Simulation summary

Q: What does RPBE give for HfCo2Bi (Fm-3m) (compare: mixture)?
A: The GGA-RPBE energy gap is 0.00 eV.